r²SCAN run on BaIn₆Sn (P4/mmm) finished: energy above the convex hull = 28 meV per atom, E_coh = 2.76 eV per atom, D(EF) = 0.39 per eV per atom, unenhanced Sommerfeld coefficient γ = 7.36 mJ/(mol K²), crystal density = 6.48 g/cm^3, formation energy per atom including spin-orbit coupling = -0.300 eV per atom
r²SCAN run on Cr₃FeRh₆ (P2₁/m) finished: energy above the convex hull = 36 meV per atom, E_coh = 4.91 eV per atom, D(EF) = 0.91 per eV per atom, unenhanced Sommerfeld coefficient γ = 21.5 mJ/(mol K²), crystal density = 10.23 g/cm^3
r²SCAN run on ScMgAl₄ (F4̄3m) finished: energy above the convex hull = 82 meV per atom, E_coh = 3.59 eV per atom, D(EF) = 0.56 per eV per atom, unenhanced Sommerfeld coefficient γ = 7.86 mJ/(mol K²), crystal density = 2.70 g/cm^3
r²SCAN run on CaRhZn11 (C2/m) finished: energy above the convex hull = 35 meV per atom, E_coh = 2.06 eV per atom, D(EF) = 0.39 per eV per atom, unenhanced Sommerfeld coefficient γ = 12.1 mJ/(mol K²), crystal density = 7.17 g/cm^3
r²SCAN run on NbFe₂Pt₃ (P4/mmm) finished: energy above the convex hull = 50 meV per atom, E_coh = 5.93 eV per atom, D(EF) = 0.46 per eV per atom, unenhanced Sommerfeld coefficient γ = 6.54 mJ/(mol K²), crystal density = 14.9 g/cm^3, formation energy per atom including spin-orbit coupling = -0.450 eV per atom
r²SCAN run on MoCr₂ (Fd3̄m) finished: energy above the convex hull = 305 meV per atom, E_coh = 3.90 eV per atom, D(EF) = 1.38 per eV per atom, unenhanced Sommerfeld coefficient γ = 9.75 mJ/(mol K²), crystal density = 8.57 g/cm^3
r²SCAN run on Sn₂TaNbS₄ (P6̄m2) finished: energy above the convex hull = 1 meV per atom, E_coh = 5.06 eV per atom, D(EF) = 0.27 per eV per atom, unenhanced Sommerfeld coefficient γ = 5.04 mJ/(mol K²), crystal density = 6.30 g/cm^3, formation energy per atom including spin-orbit coupling = -0.960 eV per atom
r²SCAN run on InIr₃Te₅ (P2/m) finished: energy above the convex hull = 0.0 meV per atom, E_coh = 4.26 eV per atom, D(EF) = 0.22 per eV per atom, unenhanced Sommerfeld coefficient γ = 4.77 mJ/(mol K²), crystal density = 10.39 g/cm^3, formation energy per atom including spin-orbit coupling = -0.338 eV per atom